DFT results

Cr2MnNi9 [P4/mmm] by DFT-r2SCAN => heat of formation -0.04 eV per atom
Mg4CoPt3Sb4 [P-43m] by r2SCAN+rVV10 (remark: doubtful: it includes the strain energy of another functional's geometry) => heat of formation -0.62 eV per atom
Li2CsICl2 [I-42m] by rMS-RPBEl => heat of formation -1.66 eV per atom
InB3P4 [P-4m2] by SCAN (remark: doubtful: it includes the strain energy of another functional's geometry) => heat of formation -0.18 eV per atom
SrAgInF6 [P42nm] by DFT-r2SCAN => heat of formation -2.88 eV per atom
Nb4Ru5Cu [C2/m] by PET-MAD-S 1.6 (machine-learned potential) => heat of formation -0.21 eV per atom
CsUCl5 [C2/c] by r2SCAN+U => heat of formation -2.18 eV per atom
Gd0.875Y0.125AlO3 [Pnma], random alloy by DFT-r2SCAN => heat of formation -3.58 eV per atom
barium pentatitanate [P21/c] by DFT-r2SCAN => heat of formation -3.37 eV per atom
CsRbKH3 [P21/m] by r2SCAN+rVV10 => heat of formation -0.28 eV per atom
Mg2ZnV2O8 [P21] by DFT-HSE06 => heat of formation -2.47 eV per atom
Ba3In2Si3 [Cmcm] by DFT-r2SCAN => heat of formation -0.43 eV per atom
BaPd4Bi12 [Im-3] by r2SCAN+rVV10 => heat of formation -0.29 eV per atom
Ca3Ag2Ga9 [Immm] by DFT-r2SCAN => heat of formation -0.43 eV per atom
Sr2ZnGa3Al4 [P-4m2] by DFT-HSE06 => heat of formation -0.36 eV per atom
In2GaAl3Sb6 [P3m1] by DFT (LDA) (remark: doubtful: it includes the strain energy of another functional's geometry) => heat of formation -0.09 eV per atom
Au5Zn3 [P4/mmm] by DFT-r2SCAN => heat of formation -0.18 eV per atom
Cu2Ge3Se5 [R-3m] by PET-MAD-S 1.6 (machine-learned potential) => heat of formation -0.14 eV per atom
AgNbSiS4 [Amm2] by r2SCAN+rVV10 => heat of formation -0.82 eV per atom
PtNb2Se6 [C2/m] by r2SCAN-L (remark: doubtful: it includes the strain energy of another functional's geometry) => heat of formation -0.77 eV per atom
Mg5In2Ga5 [C2/m] by DFT-r2SCAN => heat of formation -0.07 eV per atom
nickel cobaltite [Imma] by r2SCAN+U => heat of formation -1.20 eV per atom
K3ScV2O8 [P-3m1] by DFT-PBEsol => heat of formation -2.61 eV per atom
five-layer Aurivillius Ca2Bi4Ti5O18 by DFT-r2SCAN => heat of formation -2.69 eV per atom